DFT results

CaCdSe2 (calcium cadmium selenide) (P4/nmm, #129) / ensemble Monte Carlo (on r²SCAN's valleys corrected by HSE06) / electron vd (100 kV/cm): 0.69 10⁷ cm/s